{"formula": "ZnTe", "sg": "P63mc", "case": "holes in the valence band", "xc": "r2SCAN with spin–orbit coupling", "thermopower S with 1e+18 carriers/cm³ at 300 K [uV/K]": 448, "thermopower S with 1e+19 carriers/cm³ at 300 K [uV/K]": 257, "thermopower S with 1e+20 carriers/cm³ at 300 K [uV/K]": 94, "thermopower S with 1e+21 carriers/cm³ at 300 K [uV/K]": 25}
{"formula": "Rb3HSe2O8", "sg": "C2/c", "case": "holes in the valence band", "xc": "r2SCAN with spin–orbit coupling", "remark": "The holes are so heavy that they may hop rather than move in bands, which the calculation assumes", "thermopower S with 1e+18 carriers/cm³ at 300 K [uV/K]": 717, "thermopower S with 1e+19 carriers/cm³ at 300 K [uV/K]": 519, "thermopower S with 1e+20 carriers/cm³ at 300 K [uV/K]": 322, "thermopower S with 1e+21 carriers/cm³ at 300 K [uV/K]": 138}
{"formula": "orthorhombic perovskite KNbO3", "case": "CB electrons", "xc": "r2SCAN with spin–orbit coupling", "thermopower S with 1e+18 carriers/cm³ at 300 K [uV/K]": -433, "thermopower S with 1e+19 carriers/cm³ at 300 K [uV/K]": -242, "thermopower S with 1e+20 carriers/cm³ at 300 K [uV/K]": -96, "thermopower S with 1e+21 carriers/cm³ at 300 K [uV/K]": -65}
{"formula": "LaMgAuP2", "sg": "P3m1", "case": "holes", "xc": "r2SCAN with spin–orbit coupling", "remark": "The undoped crystal's own electrons and holes change the coefficient by 10 μV/K or more up to 10¹⁸ per cm³ at 600 K and up to 10¹⁹ at 900 K, and the second set's often at heavier doping and lower temperature too. Those values hang on the gap, and on giving electrons and holes the same relaxation time. r2SCAN usually makes a gap too narrow. HSE06 gives these bands a gap of 0.81 eV", "thermopower S with 1e+18 carriers/cm³ at 300 K [uV/K]": 431, "thermopower S with 1e+19 carriers/cm³ at 300 K [uV/K]": 244, "thermopower S with 1e+20 carriers/cm³ at 300 K [uV/K]": 102, "thermopower S with 1e+21 carriers/cm³ at 300 K [uV/K]": 26}
{"formula": "Ca4Mg4Fe3H22", "sg": "P-43m", "case": "holes in the valence band", "xc": "r2SCAN with spin–orbit coupling", "remark": "The holes are so heavy that they may hop rather than move in bands, which the calculation assumes", "thermopower S with 1e+18 carriers/cm³ at 300 K [uV/K]": 820, "thermopower S with 1e+19 carriers/cm³ at 300 K [uV/K]": 622, "thermopower S with 1e+20 carriers/cm³ at 300 K [uV/K]": 423, "thermopower S with 1e+21 carriers/cm³ at 300 K [uV/K]": 225}
{"formula": "CaCuSF", "sg": "P4/nmm", "case": "holes in the valence band", "xc": "HSE06 with spin–orbit coupling", "thermopower S with 1e+18 carriers/cm³ at 300 K [uV/K]": 669, "thermopower S with 1e+19 carriers/cm³ at 300 K [uV/K]": 471, "thermopower S with 1e+20 carriers/cm³ at 300 K [uV/K]": 273, "thermopower S with 1e+21 carriers/cm³ at 300 K [uV/K]": 84}
{"formula": "BiMgO3", "sg": "R3", "case": "CB electrons", "xc": "r2SCAN with spin–orbit coupling", "remark": "The undoped crystal's own electrons and holes change the coefficient by 10 μV/K or more up to 10¹⁸ per cm³ at 900 K, and the second set's often at heavier doping and lower temperature too. Those values hang on the gap, and on giving electrons and holes the same relaxation time. r2SCAN usually makes a gap too narrow. HSE06 gives these bands a gap of 1.97 eV", "thermopower S with 1e+18 carriers/cm³ at 300 K [uV/K]": -539, "thermopower S with 1e+19 carriers/cm³ at 300 K [uV/K]": -342, "thermopower S with 1e+20 carriers/cm³ at 300 K [uV/K]": -160, "thermopower S with 1e+21 carriers/cm³ at 300 K [uV/K]": -48}
{"formula": "NbOI3", "sg": "C2", "case": "CB electrons", "xc": "r2SCAN with spin–orbit coupling", "remark": "The undoped crystal's own electrons and holes change the coefficient by 10 μV/K or more up to 10¹⁸ per cm³ at 600 K and up to 10¹⁹ at 900 K, and the second set's often at heavier doping and lower temperature too. Those values, of which some even have their sign reversed, hang on the gap, and on giving electrons and holes the same relaxation time. r2SCAN usually makes a gap too narrow. HSE06 gives these bands a gap of 1.42 eV", "thermopower S with 1e+18 carriers/cm³ at 300 K [uV/K]": -707, "thermopower S with 1e+19 carriers/cm³ at 300 K [uV/K]": -508, "thermopower S with 1e+20 carriers/cm³ at 300 K [uV/K]": -309, "thermopower S with 1e+21 carriers/cm³ at 300 K [uV/K]": -106}
{"formula": "Na2ZnGeO4", "sg": "Pc", "case": "CB electrons", "xc": "HSE06 with spin–orbit coupling", "thermopower S with 1e+18 carriers/cm³ at 300 K [uV/K]": -371, "thermopower S with 1e+19 carriers/cm³ at 300 K [uV/K]": -184, "thermopower S with 1e+20 carriers/cm³ at 300 K [uV/K]": -55}
{"formula": "Dy3InC", "sg": "Pm-3m", "case": "holes in the valence band", "xc": "r2SCAN with spin–orbit coupling", "remark": "The undoped crystal's own electrons and holes change the coefficient by 10 μV/K or more up to 10²⁰ per cm³ at 300 K, up to 10²⁰ at 600 K and up to 10²¹ at 900 K, and the second set's often at heavier doping and lower temperature too. Those values, of which some even have their sign reversed, hang on the overlap, and on giving electrons and holes the same relaxation time. r2SCAN can close a real gap. In the DFT code and without spin-orbit coupling, HSE06 gives these bands no gap", "thermopower S with 1e+18 carriers/cm³ at 300 K [uV/K]": -45, "thermopower S with 1e+19 carriers/cm³ at 300 K [uV/K]": -41, "thermopower S with 1e+20 carriers/cm³ at 300 K [uV/K]": 3, "thermopower S with 1e+21 carriers/cm³ at 300 K [uV/K]": 52}
{"formula": "ordered Bi2Te2.5Se0.5", "sg": "C2/m", "case": "CB electrons", "xc": "HSE06 with spin–orbit coupling", "thermopower S with 1e+18 carriers/cm³ at 300 K [uV/K]": -22, "thermopower S with 1e+19 carriers/cm³ at 300 K [uV/K]": -22, "thermopower S with 1e+20 carriers/cm³ at 300 K [uV/K]": -24, "thermopower S with 1e+21 carriers/cm³ at 300 K [uV/K]": -24}
{"formula": "CaNb2O4", "sg": "Pbcm", "case": "CB electrons", "xc": "HSE06 with spin–orbit coupling", "thermopower S with 1e+18 carriers/cm³ at 300 K [uV/K]": -609, "thermopower S with 1e+19 carriers/cm³ at 300 K [uV/K]": -412, "thermopower S with 1e+20 carriers/cm³ at 300 K [uV/K]": -228, "thermopower S with 1e+21 carriers/cm³ at 300 K [uV/K]": -80}